{"formula": "Ca₂Pt₃", "sg": "Immm", "xc": "r²SCAN", "volume of the conventional unit cell (10 atoms) [Å³]": 208.3}
{"formula": "AuCoTe2", "sg": "P63/mmc", "xc": "BLYP+U", "unit cell volume (8 atoms) [Å³]": 219.3}